Calculated properties

Cs2IrCl5F (I4mm)
functional: r²SCAN+rVV10 shifted to the HSE06 gap
computed optical absorption onset relative to Eg: 0.05 eV
E_onset (direct absorption, α = 10/μm): 1.59 eV
optical absorption coefficient for vertical transitions at a wavelength of 589 nm: 0.062 per μm
ideal solar cell efficiency for a 0.5 μm thick absorber with direct absorption only: 14.4 %

Fr₂YbCl₄ (I4/mmm, no. 139)
functional: r²SCAN+rVV10 shifted to the HSE06 gap
computed optical absorption onset relative to Eg: 0.87 eV
E_onset (direct absorption, α = 10/μm): 4.05 eV
optical absorption coefficient for vertical transitions at a wavelength of 589 nm: 0.00 per μm
ideal solar cell efficiency for a 0.5 μm thick absorber with direct absorption only: 5.5 %

RaSrTe₂ (R3̄m, no. 166)
functional: r²SCAN shifted to the HSE06 gap with spin–orbit coupling
computed optical absorption onset relative to Eg: 0.52 eV
E_onset (direct absorption, α = 10/μm): 3.24 eV
optical absorption coefficient for vertical transitions at a wavelength of 589 nm: 0.00 per μm
ideal solar cell efficiency for a 0.5 μm thick absorber with direct absorption only: 6.7 %

chalcopyrite ZnSiAs₂ (I4̄2d, no. 122)
functional: r²SCAN shifted to the HSE06 gap
computed optical absorption onset relative to Eg: 0.39 eV
E_onset (direct absorption, α = 10/μm): 2.73 eV
optical absorption coefficient for vertical transitions at a wavelength of 589 nm: 0.57 per μm
ideal solar cell efficiency for a 0.5 μm thick absorber with direct absorption only: 16.0 %